At the DFT (PBEsol) level, CaCo2O5Sr (space group Pmmm, no. 47) shows a conventional cell volume of 103.7 Å³, a number of atoms in the cell of 9 and a volume per atom of 11.52 Å³.